Simulation summary

r2SCAN gives the Mössbauer signal from 237Np nuclei in Np2YO6 (P-1) an average isomer shift relative to NpAl2 of -18 mm/s.
r2SCAN predicts that In5Zn3Ca2 (Ibam) has an ε″ (interband, 0.5 eV) of 21, an ε″ (interband, 0.75 eV) of 21, an ε″ (interband, 1 eV) of 22, an ε″ (interband, 1.25 eV) of 25, an ε″ (interband, 1.5 eV) of 28 and an ε″ (interband, 2 eV) of 28.
r2SCAN gives AuAgPt2 (R3m) a volume per atom of 16.2 A^3/atom.
HSE06 gives a P-for-Si substitution paired with a B-for-Si substitution (P_{Si}–B_{Si}) in sinoite (Si2N2O) (remark: some electrons of B_Si–P_Si(-4) may be the host's own; B_Si–P_Si(-4) may not be converged; the host may rearrange around B_Si–P_Si(-4); some electrons of P_Si(-3) may be the host's own) an association energy (isolated defects minus complex) for Fermi energy at the conduction band edge of -1.16 eV.